DFT results

At the r2SCAN+U+rVV10 level, Cs2AgFeCl6 [Fm-3m] shows an EFG V_zz (Cs) of -0.05 ×10²¹ V/m², an asymmetry parameter η of the Cs EFG tensor of 0.00, an abs(C_Q) for Cs of 0.0042 MHz, a highest zero-field quadrupole resonance frequency of the Cs nuclei of 0.0009 MHz, an EFG V_zz (Ag) of -0.108 ×10²¹ V/m² and an asymmetry parameter η of the Ag EFG tensor of 0.00. At the r2SCAN level, Ni9Pt2Cu [P4/mmm] shows an EFG V_zz (Cu) of 1.19 ×10²¹ V/m², an asymmetry parameter η of the Cu EFG tensor of 0.00, an abs(C_Q) for Cu of 6.35 MHz and a highest zero-field quadrupole resonance frequency of the Cu nuclei of 3.18 MHz. At the r2SCAN level, PtPdNiTi [I4̄m2] shows an EFG V_zz (Ti) of -0.62 ×10²¹ V/m², an asymmetry parameter η of the Ti EFG tensor of 0.00, an abs(C_Q) for Ti of 3.72 MHz, a highest zero-field quadrupole resonance frequency of the Ti nuclei of 0.797 MHz and an asymmetry parameter η of the Ni EFG tensor of 0.00. At the r2SCAN level, Ir₂EuSi₂ [I4/mmm] shows an EFG V_zz (Eu) of -10.2 ×10²¹ V/m², an asymmetry parameter η of the Eu EFG tensor of 0.00, an abs(C_Q) for Eu of 222 MHz, a highest zero-field quadrupole resonance frequency of the Eu nuclei of 66.7 MHz, an EFG V_zz (Si) of 1.38 ×10²¹ V/m² and an asymmetry parameter η of the Si EFG tensor of 0.01. At the r2SCAN+U level, FeO [C2/m] shows an EFG V_zz (Fe) of 13.7 ×10²¹ V/m², an asymmetry parameter η of the Fe EFG tensor of 0.10, an EFG V_zz (O) of 1.49 ×10²¹ V/m², an asymmetry parameter η of the O EFG tensor of 0.18, an abs(C_Q) for O of 0.924 MHz and a highest zero-field quadrupole resonance frequency of the O nuclei of 0.275 MHz. At the r2SCAN level, Y5Sc4In4 [I4/m] shows an EFG V_zz (Sc) of 2.70 ×10²¹ V/m², an asymmetry parameter η of the Sc EFG tensor of 0.10, an abs(C_Q) for Sc of 14.4 MHz, a highest zero-field quadrupole resonance frequency of the Sc nuclei of 3.07 MHz, an EFG V_zz (In) of 4.72 ×10²¹ V/m² and an asymmetry parameter η of the In EFG tensor of 0.55. At the r2SCAN level, Sn₃Ni₁₂Ti [P4/mmm] shows an EFG V_zz (Ti) of 1.03 ×10²¹ V/m², an asymmetry parameter η of the Ti EFG tensor of 0.00, an abs(C_Q) for Ti of 6.12 MHz and a highest zero-field quadrupole resonance frequency of the Ti nuclei of 1.31 MHz. According to r2SCAN, Ir₂WMg [P4/mmm] has an EFG V_zz (Mg) of 0.01 ×10²¹ V/m².